Calculated properties

| compound | symmetry | case | method | remark | result |
|---|---|---|---|---|---|
| K2FeIO6 | Fm-3m | - | DFT-r2SCAN | - | magnetization M 0.0 μB per atom |
| TlCrVCl6 | P-31c | - | r2SCAN+U+rVV10 | - | T_Curie 34 K; T_ord (mean field) 92 K; θCW 92 K; spin-wave bandwidth 32 meV |
| Sr2WN3 | P-1 | - | DFT-HSE06 | - | clamped-ion dielectric permittivity ε(∞) 5.42; real part of the refractive index 2.33; n_max − n_min 0.255; normal-incidence reflectivity from ε∞ 0.159; electronic polarizability volume 14.7 Å³ per formula unit |
| Mg2HgZn2Se5 | I-4m2 | at a pressure of 1 GPa | LDA+U | - | cell volume per atom 24 Å^3/atom |
| GeSb2Se4 | R-3m | - | r2SCAN + SOC | The undoped crystal's own electrons and holes change the coefficient by 10 μV/K or more up to 10¹⁹ per cm³ at 600 K and up to 10¹⁹ at 900 K, and the second set's often at heavier doping and lower temperature too. Those values hang on the gap, and on giving electrons and holes the same relaxation time. r2SCAN usually makes a gap too narrow. HSE06 gives these bands a gap of 0.30 eV | 300 K thermoelectric power (TEP) without doping -25 uV/K; 600 K thermoelectric power (TEP) without doping 23 uV/K; 900 K thermoelectric power (TEP) without doping 33 uV/K |
| Sr3V2S8 | R-3m | - | r2SCAN shifted to the HSE06 gap | - | calculated absorption onset energy minus bandgap 0.26 eV; photon energy at which the direct absorption coefficient reaches 10 μm⁻¹ 2.22 eV; linear absorption coefficient (direct transitions, 589 nm) 2.4 per μm; theoretical maximum power conversion efficiency of a 0.5 μm thick solar cell from direct absorption 17.6 % |
| Mg2Ga2O5 | R3m | - | DFT-HSE06 | doubtful: it includes the strain energy of another functional's geometry | heat of formation -2.2 eV/atom |
| Sr4GaRuO8 | Cmmm | - | DFT-r2SCAN | - | cell volume per atom 14 Å^3/atom |